Calculated properties

Calculations on the gadolinium chloride GdCl3 (P63/mmc, No. 194) with r²SCAN yield a net magnetic moment of 7.0 μB per formula unit.
Calculations on the titanium carbide Ti3C (Immm, No. 71) with r²SCAN yield a net magnetic moment of 0.00 μB per formula unit.
Calculations on V2K2Br5Cl (Amm2, No. 38) with HISS (remark: not the ground state) yield a net magnetic moment of 6.0 μB per formula unit.
With r²SCAN, we obtain for the manganese boride Mn5B6 (Cmmm, No. 65) a net magnetic moment of 11.30 μB per formula unit.
With HSE, we obtain for BaBi2Nb2O9 (Fmm2) a net magnetic moment of 0.00 μB per formula unit.
With PBE0, we obtain for HfSnO4 (P2/c) a net magnetic moment of 0.00 μB per formula unit.
Calculations on HgMnSeTe (P3m1) with GGA-PBEsol (remark: not the ground state) yield a net magnetic moment of 4.97 μB per formula unit.
With r²SCANh, we obtain for the tin molybdenum oxide Sn7MoO16 (C2, No. 5) a net magnetic moment of 0.00 μB per formula unit.
Calculations on FeV(BO3)2 (R-3) with HSE yield a net magnetic moment of 3.0 μB per formula unit.
With r²SCAN, we obtain for the lithium zinc phosphide LiZn4P3 (Cm, No. 8) a net magnetic moment of 0.00 μB per formula unit.
With r²SCAN+U, we obtain for Ce2Si2O7 (P21/c) a net magnetic moment of 2.00 μB per formula unit.
With r²SCAN+U, we obtain for Na2PbNiO4 (C2/c) (remark: the magnetic order is undecided) a net magnetic moment of 0.4 μB per formula unit.
Calculations on the potassium samarium sulfide KSmS2 (R-3m, No. 166) with r²SCAN+rVV10 (remark: 4f moments left out) yield a net magnetic moment of 0.00 μB per formula unit.
With r²SCAN+rVV10, we obtain for rock salt HfC a net magnetic moment of 0.00 μB per formula unit.
Calculations on CaTeO4 (Pbcn, No. 60) with r²SCANh yield a net magnetic moment of 0.00 μB per formula unit.
Calculations on the Fe-Pt-Pd compound Fe2PtPd (Pmm2, No. 25) with PW91 (remark: another spin order may be lower) yield a net magnetic moment of 6.34 μB per formula unit.
With r²SCAN, we obtain for Co4PdGa5 (P4/mmm) a net magnetic moment of 0.00 μB per formula unit.
With HSE, we obtain for Na3Mg2SbS6 (C2/m) a net magnetic moment of 0.00 μB per formula unit.
With r²SCAN, we obtain for MnRh5 (Cmmm) a net magnetic moment of 1.97 μB per formula unit.
Calculations on Ca3MgZr4As8O32 (I-42m, No. 121) with B3LYP yield a net magnetic moment of 0.00 μB per formula unit.
With r²SCAN+rVV10, we obtain for the chromium vanadium telluride Cr4VTe8 (P-3m1, No. 164) a net magnetic moment of 13.5 μB per formula unit.
Calculations on TiNbO4 (I-4m2) with HSE03 yield a net magnetic moment of 0.92 μB per formula unit.
Calculations on ZnMnS2 (P3m1) with r²SCAN+rVV10 yield a net magnetic moment of 0.00 μB per formula unit.
With HSE, we obtain for the Li-Ni compound LiNi2 (Imma, No. 74) (remark: another spin order may be lower) a net magnetic moment of 1.31 μB per formula unit.
With r²SCAN, we obtain for the Pd-Al compound Pd3Al (Pm-3m, No. 221) a net magnetic moment of 0.00 μB per formula unit.
With r²SCAN, we obtain for CuAg2SbS4 (I-4, No. 82) a net magnetic moment of 0.00 μB per formula unit.
Calculations on MnAg2SeO6 (R3, No. 146) with r²SCAN (remark: another spin order may be lower) yield a net magnetic moment of 3.0 μB per formula unit.
With r²SCAN+rVV10, we obtain for the copper zinc tin oxide Cu2ZnSnO4 (C2/c, No. 15) a net magnetic moment of 0.00 μB per formula unit.
Calculations on Al8SbP7 (F-43m, No. 216) with r²SCAN yield a net magnetic moment of 0.00 μB per formula unit.
With r²SCAN, we obtain for the beryllium thorium nitride Be4ThN4 (P4/nbm, No. 125) a net magnetic moment of 0.00 μB per formula unit.
Calculations on the Ru-Be-Al compound Ru2BeAl (Fm-3m, No. 225) with GGA-PBE yield a net magnetic moment of 0.00 μB per formula unit.
Calculations on Tl4Na16GeTe12 (I23, No. 197) with HSE yield a net magnetic moment of 0.00 μB per formula unit.